Simulation summary

Rb2GdF5 (Pnma); r²SCAN; mean Bader basin volume (Rb) 24.5 Å³; mean Bader basin volume (Gd) 14.4 Å³; mean Bader basin volume (F) 16.3 Å³
rhombohedral RbNaTlBi (R3m); r2SCAN+rVV10; mean Bader basin volume (Rb) 32.0 Å³; mean Bader basin volume (Na) 11.3 Å³; mean Bader basin volume (Tl) 47.1 Å³; mean Bader basin volume (Bi) 60.6 Å³
hexagonal ScIr₃B₄ (P6₃/m); r²SCAN; mean Bader basin volume (Sc) 9.0 Å³; mean Bader basin volume (Ir) 16.4 Å³; mean Bader basin volume (B) 6.9 Å³
Mg2TiRh4Sn (P4/mmm); r²SCAN; mean Bader basin volume (Mg) 5.0 Å³; mean Bader basin volume (Ti) 9.5 Å³; mean Bader basin volume (Rh) 20.9 Å³; mean Bader basin volume (Sn) 16.6 Å³